Simulation summary

| formula | space group | system | theory | remark | result |
|---|---|---|---|---|---|
| Nb<sub>2</sub>WSeS<sub>5</sub> | Cm, monoclinic | - | PET-MAD-S 1.6 (machine-learned potential) | doubtful: it includes the strain energy of another functional's geometry | formation energy -1.0 eV/atom |
| K2AcSbSe4 | P2/m | - | r2SCAN meta-GGA | - | volume 32 Å³/atom |
| (100)-oriented CuTiF<sub>6</sub> surface | P-1, triclinic | top layer half a layer of Cu, then F, from the bulk band edges | HSE06 hybrid DFT | - | surface ionization energy 10.1 eV |
| HgZn3S4 | P-43m | - | r2SCAN meta-GGA | - | strongest Raman line 318 cm-1; strongest Raman line percent of area 65; strongest Raman line efficiency 450 ×10⁻⁹ per cm per sr; total Raman efficiency 690 ×10⁻⁹ per cm per sr; mean electronic permittivity 6.12 |
| OsInO<sub>4</sub> | P2<sub>1</sub>/c, monoclinic | - | DFT-LDA | - | calculated band gap 0.0 eV |
| Ca<sub>4</sub>AsS<sub>2</sub>Br | I4/mmm, tetragonal | - | r²SCAN+rVV10 shifted to the HSE06 gap | - | calculated onset above band gap 0.11 eV; onset of direct absorption at 10 per μm 2.87 eV; direct absorption at 589 nm 0.00 per μm; efficiency of an ideal solar cell 0.5 μm thick by direct absorption 16.4 % |
| cubic ScPt<sub>3</sub>(100) on a tetragonal BiOBr(001) substrate | - | - | r²SCAN+rVV10 | this method failed a lab check: work of separation | work of separation 0.607 J/m² |
| MgZnS2 | Cm | - | r2SCAN meta-GGA | - | electron Frohlich coupling 0.745; electron polaron binding 35 meV; electron polaron mass 0.28 m_e; hole Frohlich coupling 1.74; hole polaron binding 83 meV; hole polaron mass 2.2 m_e |